Simulation summary

monoclinic V₄Mo₂Ga₃C₃ in C2/c, #15 by r²SCAN => average QTAIM atomic volume of V 9.4 Å3, average QTAIM atomic volume of Mo 13.9 Å3, average QTAIM atomic volume of Ga 17.2 Å3, average QTAIM atomic volume of C 10.0 Å3
Tb3NTe3 in P21/c by r2SCAN+rVV10 => average QTAIM atomic volume of Tb 17.7 Å3, average QTAIM atomic volume of N 16.2 Å3, average QTAIM atomic volume of Te 42.8 Å3
tetragonal Mg₅Hf in P4/mmm, #123 by r²SCAN => average QTAIM atomic volume of Mg 18.2 Å3, average QTAIM atomic volume of Hf 41.0 Å3
hexagonal La₂CuGa₃ in P6̄m2, #187 by r²SCAN => average QTAIM atomic volume of La 24.1 Å3, average QTAIM atomic volume of Cu 20.0 Å3, average QTAIM atomic volume of Ga 23.8 Å3
monoclinic Ir₃Bi₂S₂ in C2/m, #12 by r²SCAN => average QTAIM atomic volume of Ir 18.6 Å3, average QTAIM atomic volume of Bi 24.3 Å3, average QTAIM atomic volume of S 21.2 Å3
rhombohedral silver aluminium selenide in R3̄m, #166 by r²SCAN => average QTAIM atomic volume of Ag 27.7 Å3, average QTAIM atomic volume of Al 5.4 Å3, average QTAIM atomic volume of Se 29.8 Å3
Ni2Pt4Cu3 in C2/m by r²SCAN => average QTAIM atomic volume of Ni 10.2 Å3, average QTAIM atomic volume of Pt 16.7 Å3, average QTAIM atomic volume of Cu 10.3 Å3
tetragonal NbRh₄Pt₄ in I4/mmm, #139 by r²SCAN => average QTAIM atomic volume of Nb 11.2 Å3, average QTAIM atomic volume of Rh 14.2 Å3, average QTAIM atomic volume of Pt 16.1 Å3
tetragonal BaFe₂C₂ in I4/mmm, #139 by r²SCAN => average QTAIM atomic volume of Ba 24.2 Å3, average QTAIM atomic volume of Fe 9.9 Å3, average QTAIM atomic volume of C 13.3 Å3
tetragonal La₂Rh₃ZnSi₄ in P4̄m2, #115 by r²SCAN => average QTAIM atomic volume of La 20.2 Å3, average QTAIM atomic volume of Rh 20.7 Å3, average QTAIM atomic volume of Zn 14.4 Å3, average QTAIM atomic volume of Si 15.4 Å3
orthorhombic Sn₃TeS₂ in Immm, #71 by r2SCAN+rVV10 => average QTAIM atomic volume of Sn 23.4 Å3, average QTAIM atomic volume of Te 35.2 Å3, average QTAIM atomic volume of S 27.2 Å3
ScHf4Co5 in P4/mmm by r²SCAN => average QTAIM atomic volume of Sc 11.0 Å3, average QTAIM atomic volume of Hf 14.0 Å3, average QTAIM atomic volume of Co 18.3 Å3
monoclinic TiTeS in P2₁/m, #11 by r2SCAN+rVV10 => average QTAIM atomic volume of Ti 9.8 Å3, average QTAIM atomic volume of Te 36.2 Å3, average QTAIM atomic volume of S 27.1 Å3
orthorhombic Ti₂Ir₅Pt in Pbam, #55 by r²SCAN => average QTAIM atomic volume of Ti 8.3 Å3, average QTAIM atomic volume of Ir 16.3 Å3, average QTAIM atomic volume of Pt 16.7 Å3
monoclinic MnSnF₄ in C2, #5 by r2SCAN+U+rVV10 => average QTAIM atomic volume of Mn 10.3 Å3, average QTAIM atomic volume of Sn 22.3 Å3, average QTAIM atomic volume of F 14.4 Å3
monoclinic Pt₃Bi₄ in C2/m, #12 by r2SCAN+rVV10 => average QTAIM atomic volume of Pt 23.0 Å3, average QTAIM atomic volume of Bi 25.7 Å3
hexagonal scandium phosphide in P6₃/mmc, #194 by r²SCAN => average QTAIM atomic volume of Sc 10.6 Å3, average QTAIM atomic volume of P 27.7 Å3
Ca2LuBiO6 in P21/c by r²SCAN => average QTAIM atomic volume of Ca 12.0 Å3, average QTAIM atomic volume of Lu 11.6 Å3, average QTAIM atomic volume of Bi 12.3 Å3, average QTAIM atomic volume of O 14.5 Å3
hexagonal gallium(III) selenide in P6₁22, #178 by r2SCAN+rVV10 => average QTAIM atomic volume of Ga 14.5 Å3, average QTAIM atomic volume of Se 31.7 Å3
monoclinic Y₃PdTe₂ in C2/m, #12 by r2SCAN+rVV10 => average QTAIM atomic volume of Y 16.8 Å3, average QTAIM atomic volume of Pd 35.2 Å3, average QTAIM atomic volume of Te 40.2 Å3
Sc2Mg6Zr in P6/mmm by r²SCAN => average QTAIM atomic volume of Sc 30.1 Å3, average QTAIM atomic volume of Mg 13.4 Å3, average QTAIM atomic volume of Zr 55.6 Å3
MnNiRh6 in P4/mmm by r²SCAN => average QTAIM atomic volume of Mn 9.7 Å3, average QTAIM atomic volume of Ni 10.3 Å3, average QTAIM atomic volume of Rh 14.5 Å3
orthorhombic KNaSe₃ in Cmc2₁, #36 by r2SCAN+rVV10 => average QTAIM atomic volume of K 20.6 Å3, average QTAIM atomic volume of Na 10.5 Å3, average QTAIM atomic volume of Se 34.7 Å3
hexagonal Hf₃Ni₂Cu₄ in P6̄2m, #189 by r²SCAN => average QTAIM atomic volume of Hf 13.7 Å3, average QTAIM atomic volume of Ni 16.2 Å3, average QTAIM atomic volume of Cu 14.5 Å3
tetragonal Pd₉Ag₂Sb in P4/mmm, #123 by r²SCAN => average QTAIM atomic volume of Pd 15.7 Å3, average QTAIM atomic volume of Ag 15.1 Å3, average QTAIM atomic volume of Sb 16.4 Å3
C16H13IOSe in P-1 by r2SCAN+rVV10 => average QTAIM atomic volume of C 10.6 Å3, average QTAIM atomic volume of H 6.6 Å3, average QTAIM atomic volume of O 13.9 Å3, average QTAIM atomic volume of Se 29.9 Å3, average QTAIM atomic volume of I 43.9 Å3
cubic Yb₄As₃ by r2SCAN+rVV10 => average QTAIM atomic volume of Yb 16.8 Å3, average QTAIM atomic volume of As 32.5 Å3
triclinic TeSeF in P1̄, #2 by r2SCAN+rVV10 => average QTAIM atomic volume of Te 24.1 Å3, average QTAIM atomic volume of Se 28.1 Å3, average QTAIM atomic volume of F 14.4 Å3
monoclinic Al₂Ge₂O₇ in C2/m, #12 by r²SCAN => average QTAIM atomic volume of Al 3.6 Å3, average QTAIM atomic volume of Ge 6.7 Å3, average QTAIM atomic volume of O 13.9 Å3
SrSnAs in P4/nmm by r2SCAN+rVV10 => average QTAIM atomic volume of Sr 19.8 Å3, average QTAIM atomic volume of Sn 31.5 Å3, average QTAIM atomic volume of As 38.0 Å3
tetragonal SrRh₂Ga₂ in P4/nmm, #129 by r²SCAN => average QTAIM atomic volume of Sr 17.7 Å3, average QTAIM atomic volume of Rh 22.7 Å3, average QTAIM atomic volume of Ga 16.0 Å3
orthorhombic NbW₆Mo₅ in Immm, #71 by r²SCAN => average QTAIM atomic volume of Nb 13.5 Å3, average QTAIM atomic volume of W 17.0 Å3, average QTAIM atomic volume of Mo 15.2 Å3